Simulation summary

compound  symmetry  functional  colour CIELAB (L*)  colour CIELAB (a*)  colour CIELAB (b*)  colour CIELAB (C*)
YMg<sub>5</sub>Ni  Cmcm, No. 63  DFT (r2SCAN)  88  -1  1  1
Ba<sub>5</sub>Ga<sub>5</sub>As  P-6m2, No. 187  DFT (r2SCAN)  75  3  1  3
CaZn6Ge2  P4/mmm  DFT (r2SCAN)  82  2  -6  6
CsCl-type YTl  -  DFT (r2SCAN)  84  -2  2  3
Ca<sub>2</sub>AgGe  Fm-3m, No. 225  DFT (r2SCAN)  78  3  -1  3
Tl<sub>2</sub>SbSe<sub>3</sub>  C2/m, No. 12  r2SCAN+rVV10  78  -2  -4  4
Th2Zn17-type Pr<sub>2</sub>Fe<sub>17</sub>  -  DFT (r2SCAN)  78  -1  2  2
BaSrPd<sub>2</sub>In<sub>4</sub>  Amm2, No. 38  DFT (r2SCAN)  77  -1  -1  1
La<sub>3</sub>RuIn  P2<sub>1</sub>/m, No. 11  DFT (r2SCAN)  80  -2  3  3
Sr<sub>2</sub>Ir<sub>4</sub>AlSi<sub>3</sub>  P-4m2, No. 115  DFT (r2SCAN)  76  6  1  6
FeRh<sub>4</sub>Zn<sub>2</sub>Si  P4/mmm, No. 123  DFT (r2SCAN)  78  1  -2  2
Pd2PtAl3  P4/mmm  DFT (r2SCAN)  70  34  9  36
Ca<sub>4</sub>Zn<sub>3</sub>Al  R-3m, No. 166  DFT (r2SCAN)  78  -4  -6  7
CaMg  Pm-3m, No. 221  DFT (r2SCAN)  81  0.00  0.00  0.00
La3Mg  C2/m  DFT (r2SCAN)  88  -2  2  2
Ag<sub>7</sub>Au<sub>3</sub>Zn  P3m1, No. 156  DFT (r2SCAN)  93  -2  11  11